Within GGA-PBEsol, CsIO₃ in R3m is found to have a static permittivity of 7.
AgMgGaSe₃ in I-42d was studied in r2SCAN+rVV10, where its static permittivity equals 9.